Simulation summary

Q: What does HSE06 give for tetragonal barium oxide (No. 136) (remark: doubtful: two programs disagree under PBEsol)?
A: The a-axis lattice constant is 7.069 angstrom.

Task: estimate the r2SCAN result for Sc5IrIn4 (P4/mmm) (-1% biaxial strain in the (001) plane).
Answer: a-axis lattice constant 3.180 angstrom, lattice constant c 20.93 angstrom, mass density 6.876 g/cc, average nearest-neighbour interatomic distance 3.022 angstrom, minimum distance from In to its nearest neighbors 3.115 angstrom and maximum first-shell In–neighbour separation r_max 3.208 angstrom

Q: What does HSE06+D3 give for HfZr2S5Te (P1) (+1% biaxial strain in the (001) plane)?
A: The a-axis lattice constant is 6.465 angstrom, the b is 6.467 angstrom, the lattice constant c is 7.318 angstrom, the mass density is 4.725 g/cc, the average nearest-neighbour interatomic distance is 2.583 angstrom and the minimum distance from Hf to its nearest neighbors is 2.533 angstrom.

Task: estimate the r2SCAN result for an In(Zn) center in tetragonal Zn₂Ru₂YC (No. 123) (25% In doping).
Answer: a-axis lattice constant 4.089 angstrom, lattice constant c 5.605 angstrom, mean dopant-site bond length (CN = 5) 2.614 angstrom and relative change in mean atomic volume 4.403 %